Compound; Symmetry; Case; Method; Remark; Result
cubic antiperovskite Na3OCl; -; holes; r2SCAN+SOC; The holes are so heavy that they may hop rather than move in bands, which the calculation assumes; "S (300 K, doping 1e+18 cm⁻³) 817 uV/K; S (300 K, doping 1e+19 cm⁻³) 619 uV/K; S (300 K, doping 1e+20 cm⁻³) 423 uV/K; S (300 K, doping 1e+21 cm⁻³) 241 uV/K"
Y2LaN3; No. 12; electrons; r2SCAN+SOC; The undoped crystal's own electrons and holes change the coefficient by 10 μV/K or more up to 10¹⁸ per cm³ at 600 K and up to 10¹⁹ at 900 K, and the second set's often at heavier doping and lower temperature too. Those values hang on the gap, and on giving electrons and holes the same relaxation time. r2SCAN usually makes a gap too narrow. HSE06 gives these bands a gap of 1.04 eV; "S (300 K, doping 1e+18 cm⁻³) -439 uV/K; S (300 K, doping 1e+19 cm⁻³) -248 uV/K; S (300 K, doping 1e+20 cm⁻³) -92 uV/K; S (300 K, doping 1e+21 cm⁻³) -23 uV/K"
ordered Cd0.8Zn0.2Se; No. 160; electrons; HSE06+SOC; -; "S (300 K, doping 1e+18 cm⁻³) -223 uV/K; S (300 K, doping 1e+19 cm⁻³) -76 uV/K"
PtAgF5; No. 15; electrons; HSE06+SOC; -; "S (300 K, doping 1e+18 cm⁻³) -717 uV/K; S (300 K, doping 1e+19 cm⁻³) -519 uV/K; S (300 K, doping 1e+20 cm⁻³) -323 uV/K; S (300 K, doping 1e+21 cm⁻³) -132 uV/K"
BaGe2F6; No. 15; holes; HSE06+SOC; -; "S (300 K, doping 1e+18 cm⁻³) 613 uV/K; S (300 K, doping 1e+19 cm⁻³) 415 uV/K; S (300 K, doping 1e+20 cm⁻³) 223 uV/K; S (300 K, doping 1e+21 cm⁻³) 67 uV/K"
GaCoFeTi; No. 216; holes; r2SCAN+SOC; The undoped crystal's own electrons and holes change the coefficient by 10 μV/K or more up to 10¹⁹ per cm³ at 300 K, up to 10²⁰ at 600 K and up to 10²⁰ at 900 K, and the second set's often at heavier doping and lower temperature too. Those values hang on the gap, and on giving electrons and holes the same relaxation time. HSE06 gives these bands a gap of 1.01 eV; "S (300 K, doping 1e+18 cm⁻³) 46 uV/K; S (300 K, doping 1e+19 cm⁻³) 97 uV/K; S (300 K, doping 1e+20 cm⁻³) 99 uV/K; S (300 K, doping 1e+21 cm⁻³) 25 uV/K"
cinnabar-type HgO; -; holes; r2SCAN+SOC; -; "S (300 K, doping 1e+18 cm⁻³) 678 uV/K; S (300 K, doping 1e+19 cm⁻³) 480 uV/K; S (300 K, doping 1e+20 cm⁻³) 287 uV/K; S (300 K, doping 1e+21 cm⁻³) 126 uV/K"
rock-salt AlN; -; electrons; HSE06+SOC; -; "S (300 K, doping 1e+18 cm⁻³) -470 uV/K; S (300 K, doping 1e+19 cm⁻³) -275 uV/K; S (300 K, doping 1e+20 cm⁻³) -109 uV/K; S (300 K, doping 1e+21 cm⁻³) -34 uV/K"
In3SbS6; No. 11; holes; HSE06+SOC; -; "S (300 K, doping 1e+18 cm⁻³) 624 uV/K; S (300 K, doping 1e+19 cm⁻³) 426 uV/K; S (300 K, doping 1e+20 cm⁻³) 231 uV/K; S (300 K, doping 1e+21 cm⁻³) 67 uV/K"
AlScO3; No. 148; electrons; r2SCAN+SOC; -; "S (300 K, doping 1e+18 cm⁻³) -781 uV/K; S (300 K, doping 1e+19 cm⁻³) -583 uV/K; S (300 K, doping 1e+20 cm⁻³) -385 uV/K; S (300 K, doping 1e+21 cm⁻³) -190 uV/K"
Rb2CuVS4; Fddd; holes; r2SCAN+SOC; The undoped crystal's own electrons and holes change the coefficient by 10 μV/K or more up to 10¹⁸ per cm³ at 900 K, and the second set's often at heavier doping and lower temperature too. Those values hang on the gap, and on giving electrons and holes the same relaxation time. r2SCAN usually makes a gap too narrow; "S (300 K, doping 1e+18 cm⁻³) 704 uV/K; S (300 K, doping 1e+19 cm⁻³) 506 uV/K; S (300 K, doping 1e+20 cm⁻³) 309 uV/K; S (300 K, doping 1e+21 cm⁻³) 119 uV/K"
C2H6Ag2N12; No. 15; holes; r2SCAN+SOC; The undoped crystal's own electrons and holes change the coefficient by 10 μV/K or more up to 10¹⁸ per cm³ at 600 K and up to 10¹⁹ at 900 K, and the second set's often at heavier doping and lower temperature too. Those values hang on the gap, and on giving electrons and holes the same relaxation time. r2SCAN usually makes a gap too narrow. HSE06 gives these bands a gap of 1.70 eV; "S (300 K, doping 1e+18 cm⁻³) 562 uV/K; S (300 K, doping 1e+19 cm⁻³) 365 uV/K; S (300 K, doping 1e+20 cm⁻³) 174 uV/K"
Zr2Pd2InBi; I-42d; electrons; HSE06+SOC; -; "S (300 K, doping 1e+18 cm⁻³) -539 uV/K; S (300 K, doping 1e+19 cm⁻³) -343 uV/K; S (300 K, doping 1e+20 cm⁻³) -160 uV/K; S (300 K, doping 1e+21 cm⁻³) -37 uV/K"
ZnAs2F12; No. 2; holes; HSE06+SOC; The holes are so heavy that they may hop rather than move in bands, which the calculation assumes; "S (300 K, doping 1e+18 cm⁻³) 804 uV/K; S (300 K, doping 1e+19 cm⁻³) 606 uV/K; S (300 K, doping 1e+20 cm⁻³) 407 uV/K; S (300 K, doping 1e+21 cm⁻³) 209 uV/K"
BaScSe2F; P4/mmm; electrons; r2SCAN+SOC; -; "S (300 K, doping 1e+18 cm⁻³) -419 uV/K; S (300 K, doping 1e+19 cm⁻³) -228 uV/K; S (300 K, doping 1e+20 cm⁻³) -80 uV/K; S (300 K, doping 1e+21 cm⁻³) -24 uV/K"
orthorhombic BaSi2; Pnma; holes; r2SCAN+SOC; The undoped crystal's own electrons and holes change the coefficient by 10 μV/K or more up to 10¹⁸ per cm³ at 900 K, and the second set's often at heavier doping and lower temperature too. Those values hang on the gap, and on giving electrons and holes the same relaxation time. r2SCAN usually makes a gap too narrow. HSE06 gives these bands a gap of 1.28 eV; "S (300 K, doping 1e+18 cm⁻³) 491 uV/K; S (300 K, doping 1e+19 cm⁻³) 297 uV/K; S (300 K, doping 1e+20 cm⁻³) 130 uV/K; S (300 K, doping 1e+21 cm⁻³) 54 uV/K"
kawazulite (Bi2Te2Se); -; holes; HSE06+SOC; -; "S (300 K, doping 1e+18 cm⁻³) 506 uV/K; S (300 K, doping 1e+19 cm⁻³) 323 uV/K; S (300 K, doping 1e+20 cm⁻³) 136 uV/K; S (300 K, doping 1e+21 cm⁻³) 29 uV/K"
CuLa3SiS7; No. 173; electrons; HSE06+SOC; -; "S (300 K, doping 1e+18 cm⁻³) -530 uV/K; S (300 K, doping 1e+19 cm⁻³) -333 uV/K; S (300 K, doping 1e+20 cm⁻³) -149 uV/K; S (300 K, doping 1e+21 cm⁻³) -21 uV/K"